- Ti3CrIr12 (P4/mmm): r2SCAN Ti 3d partial density of states at the Fermi level per eV per Ti atom 0.29, Cr 3d partial density of states at the Fermi level per eV per Cr atom 0.72, Ir 5d partial density of states at the Fermi level per eV per Ir atom 0.59
- orthorhombic ZrZn$_{2}$O$_{4}$ (Pmn2$_{1}$): r2SCAN formation energy -2.50 eV/atom
- hexagonal MgTe (magnesium telluride) (P6$_{3}$/m), at 300 K: r2SCAN+rVV10 κ$_{ph}$ ∥ a 1.3 W/m-K, phonon thermal conductivity along b 1.3 W/m-K, lattice thermal conductivity κ$_{l}$ in the c direction 3.2 W/m-K
- orthorhombic AlGaCu$_{2}$Sr$_{2}$O$_{7}$ (Ima2): r2SCAN critical temperature for antiferromagnetic order 264 K, T$_{MFA}$ 430 K, Weiss temperature -245 K, spin-wave bandwidth 354 meV, maximum spin wave speed c$_{max}$ 130 km s⁻¹
- trigonal Fe$_{2}$Cr (P-3m1), (21-30) surface plane: r2SCAN γ$_{surf}$ 2.92 J/m2
- monoclinic Ba$_{3}$Bi$_{2}$P$_{4}$O$_{16}$ (C2/c): r2SCAN maximum phonon frequency 1183 1/cm, frequency of the highest longitudinal optical (LO) mode at the Γ point 1183 1/cm, phonon band center 424 1/cm, Debye temp. (from avg. phonon frequency) 814 K, largest phonon band gap 249 1/cm, ZPVE 78.9 meV atom⁻¹
- monoclinic ZnAu$_{4}$Y$_{2}$ (C2/m): r2SCAN (remark: metallic, and in good metals electrons carry most of the heat) B/G ratio 4.46, longitudinal sound velocity 3.36 km s⁻¹, transverse wave speed c$_{T}$ 1.40 km s⁻¹, Debye sound velocity v$_{D}$ 1.58 km s⁻¹, T$_{D}$ 172 K, minimum lattice thermal conductivity 0.46 W/m-K
- tetragonal AlGa$_{3}$Ir$_{4}$ (P4/mmm): r2SCAN ρλ product along the least favorable axis 23.7 ×10⁻¹⁶ Ω m²
- monoclinic N$_{2}$S$_{3}$O$_{2}$ (C2/c): HSE06 calculated band gap E$_{g}$ 2.14 eV
- tetragonal LuSbSe (I4/mmm): PBEsol (remark: doubtful: differences from other cells or methods may come from unequal k-meshes, smearings or other settings) min. optical phonon freq. at Γ (imag. as negative) 45.15 1/cm
- rhombohedral Ir$_{2}$V$_{3}$Ta$_{3}$ (R32): r2SCAN bulk modulus B$_{0}$ 255 GPa
- cubic TaN(100) covered by TiAlN$_{2}$(001) [rock salt (100)]: r2SCAN+rVV10 interface separation energy 1.94 J/m2, minimum distance across the interface d$_{min}$ 2.15 Å, contact potential difference Φ(TiAlN$_{2}$) − Φ(TaN) -1.46 eV
- TaAs(001)/RuGe(100) interface: r2SCAN+rVV10 with HSE06 band edges (remark: this method failed a lab check: a barrier's change between two metals on one substrate) electron Schottky barrier 0.32 eV
- NdNi2As2 (I4/mmm): r2SCAN electronic density of states at the Fermi level N(E$_{F}$) 0.37 per eV per atom
- Sr3SiH2 (Cmcm): HSE06 calculated minimum direct energy gap 0.79 eV, calculated fundamental gap including spin–orbit effects 0.79 eV
- tetragonal Ni$_{2}$Mg$_{2}$Sr (I4/mmm): r2SCAN ρλ product along the least favorable axis 20.1 ×10⁻¹⁶ Ω m²
- BaSeI (Immm): HSE06 calculated minimum direct energy gap 3.093 eV
- NiAs-type magnesium selenide (P6$_{3}$/mmc), temperature: 300: r2SCAN maximum directional lattice thermal conductivity at room temperature from the Boltzmann transport equation with r2SCAN 6.12 W/m-K, isotopically pure average lattice thermal conductivity at room temperature (r2SCAN, BTE) 5.06 W/m-K, four-phonon contribution to the total scattering rate of heat-carrying phonons at room temperature (BTE, r2SCAN) 8.9 %, phonon MFP at 50% of cumulative κ$_{L}$ at room temperature from the Boltzmann transport equation with r2SCAN 11.3 nm, aa component of the lattice thermal conductivity tensor at room temperature (BTE with r2SCAN force constants) 4.29 W/m-K, κ$_{ph}$(300 K) parallel to b from the Peierls–Boltzmann equation at the r²SCAN level 4.29 W/m-K
- cubic Pt$_{3}$Co (Pm-3m), Be$_\text{Co}$, 1 in 8: AM05 mean density of states in a window of roughly ±0.4 eV centred on E$_{F}$ 1.316 states/eV per atom, spin polarisation of the electronic states near the Fermi level -43.24 %, maximum local spin moment 1.977 μB
- Al2RuO6 (Pbcn): r2SCAN cell volume per atom 9.3 Å3/atom
- tetragonal Ga$_{4}$Rh$_{5}$Fe (P4/mmm), (102) surface plane: r2SCAN work function Φ 4.18 eV
- cubic perovskite CsCaCl3 (Pm-3m), on the r2SCAN+rVV10 structure: QSGW calculated minimum direct energy gap 9.92 eV
- orthorhombic Rh$_{3}$Li$_{2}$B$_{2}$ (Pbam): r2SCAN unscreened plasma energy of the conduction electrons 3.88 eV, minimum unscreened ħω_p over polarizations 3.52 eV, energy of the lowest plasmon mode 17.51 eV, total solar absorptance of an opaque surface 48 %, light transmittance τ$_{v}$ of a 10 nm layer 28 %, width of the energy range where the principal components of Re ε differ in sign 0.00 eV
- TbCoGeH2 (P63/mmc): PBEsol formation energy -0.66 eV/atom